zinc-blende boron nitride, Mn<sub>i</sub> migration, 2+ charge state, unpaired electrons: 1
functional: HSE06 hybrid DFT
remark: If the spin changes on the way, to 3 unpaired electrons, the barrier in r2SCAN could be as low as 2.72 eV; If the spin changes on the way, to 3 unpaired electrons, the barrier in HSE06 could be as low as 2.59 eV; In earlier runs, with structures that HSE06 relaxed itself, its barrier was 2.96 eV, so r2SCAN's may not suit this or the later methods; this method missed its lab check
energy barrier for migration in three dimensions: 2.73 eV

ZnSe, Ca migration by the interstitial mechanism, zinc-blende, charge +2
functional: HSE06 hybrid DFT
remark: this method missed its lab check
energy barrier for migration in three dimensions: 1.16 eV

orthorhombic Ca<sub>12</sub>MgAg<sub>5</sub> (Immm), calcium vacancy (V<sub>Ca</sub>) diffusion, path: the easiest
functional: r²SCAN on a learned potential's paths
activation energy for migration: 0.46 eV

monoclinic zirconium(IV) oxide, Ti<sub>i</sub> migration, 2+ charge state
functional: HSE06 hybrid DFT
remark: If the spin changes on the way, to 2 unpaired electrons, the barrier in HSE06 could be as low as 2.35 eV; this method missed its lab check
[1 0 1] migration barrier: 2.52 eV

zircon-type hafnium(IV) silicate, oxygen-vacancy-assisted migration of oxygen-site fluorine, 3+ charge state
functional: HSE06 hybrid DFT
remark: The guest and the vacancy have formal charges of one sign, so they may repel, and be kept together only by the definition; The r2SCAN search in 324 sites also met a path whose top is at only about 1.7 eV; this method missed its lab check
energy barrier for migration in three dimensions: 2.53 eV

4H-carborundum, Ni<sub>i</sub> migration, neutral charge state
functional: r2SCAN meta-GGA
remark: this method missed its lab check
migration barrier in the (0 0 1) plane: 1.78 eV

θ-aluminum(III) oxide, Pd<sub>i</sub> migration, 2+ charge state
functional: HSE06 hybrid DFT
[0 1 0] migration barrier: 1.13 eV

HfO2 (P21/c), Al migration by the vacancy mechanism, monoclinic, on Hf's site, paired with a vacancy of Hf, charge -5
functional: r2SCAN meta-GGA
remark: The guest and the vacancy have formal charges of one sign, so they may repel, and be kept together only by the definition
[0 0 1] migration barrier: 2.05 eV
energy of the highest-lying transition state in which the impurity atom moves: 1.30 eV
upper limit of the migration energy within the (1 0 0) plane: 2.41 eV
upper limit of the migration energy for three-dimensional diffusion: 3.35 eV

BaSi2O2N2 (Pbcn), Ba migration by the vacancy mechanism, charge: 2, path: the easiest
functional: HSE06 on a learned potential's paths
activation energy for migration: 0.76 eV

zinc-blende cadmium(II) telluride, As<sub>i</sub> migration, 1+ charge state
functional: r2SCAN meta-GGA
remark: this method missed its lab check
energy barrier for migration in three dimensions: 0.59 eV

tetragonal tin(II) oxide, Si<sub>i</sub> migration, neutral charge state
functional: r2SCAN meta-GGA
remark: In r2SCAN a form with the displaced host atom further from the guest, or the host further rearranged, lies up to 0.2 eV below the lowest compact form; In r2SCAN, at the lowest form, the triplet lies only +0.07 eV from the closed shell before it relaxes, and no path was calculated in it
migration barrier in the (0 0 1) plane: 1.90 eV

zircon-type ZrSiO<sub>4</sub>, Mo<sub>i</sub> migration, 2+ charge state, unpaired electrons: 2
functional: HSE06 hybrid DFT
[0 0 1] migration barrier: 1.11 eV

rutile tin(IV) oxide, oxygen-vacancy-assisted migration of oxygen-site chlorine, 1+ charge state
functional: HSE06 hybrid DFT
remark: The lowest form has the vacancy as far from the guest as the definition allows, so they may repel, and be kept together only by the definition; this method missed its lab check
[0 0 1] migration barrier: 3.66 eV

zinc-blende ZnS, Ta<sub>i</sub> migration, 2+ charge state, unpaired electrons: 3
functional: r2SCAN meta-GGA
remark: If the spin changes on the way, to 1 unpaired electrons, the barrier in r2SCAN could be as low as 1.21 eV; If the spin changes on the way, to 1 unpaired electrons, the barrier in HSE06 could be as low as 1.48 eV
3D migration energy barrier E<sub>m</sub>: 1.49 eV

bixbyite yttrium sesquioxide, oxygen-vacancy-assisted migration of oxygen-site sulfur, neutral charge state
functional: HSE06 hybrid DFT
remark: At the highest saddle the closed shell isn't the lowest electronic state
3D migration energy barrier E<sub>m</sub>: 2.52 eV
energy of the highest-lying transition state in which the impurity atom moves: 2.25 eV

rhombohedral lithium metatantalate, B<sub>i</sub> migration, 3+ charge state
functional: RPA+ on HSE06's orbitals
remark: this method missed its lab check
[1 2 -1] migration barrier: 1.21 eV